crystal & symmetry & system & theory & result \\
\hline
FNO$_{3}$Xe & P2$_{1}$/c, monoclinic & - & r²SCAN+rVV10 & bulk modulus 16 GPa \\
Hf2AlSn & P21/m & - & r2SCAN & volume 20.7 Å³/atom \\
HfZrO4 & Pc & Al on Zr's site next to Y on Zr's site, an ordered alloy & HSE06 & binding energy (positive if they attract) (Fermi level at mid-gap) -0.04 eV; binding energy (positive if they attract) (Fermi level at the conduction band's bottom) -0.04 eV; binding energy (positive if they attract) (between neutral defects) 1.28 eV \\
PPdSc & Pnma, orthorhombic & - & r2SCAN & permittivity at 633 nm (ε1) 15; permittivity at 633 nm (ε2) 22 \\
B3N2P & I-4m2 & -2.4% uniaxial strain along [110], other dimensions held & MS2 & theoretical band gap 1.28 eV \\
CaGe$_{2}$Pd$_{2}$ & I4/mmm, tetragonal & - & r2SCAN & interband ε2 (3 eV) 9.1; interband ε2 (5 eV) 5.4 \\
Nb$_{4}$Ti & I4/m, tetragonal & - & AM05 & density of states within about 0.2 eV of the Fermi level 1.613 states/eV per atom \\
monoclinic HfSe3 (10-1) covered by cubic Cs2PtCl6 (110) & - & - & r²SCAN+rVV10 & work of separation 0.28 J/m²; shortest distance across 2.83 Å; interface dipole -0.25 eV \\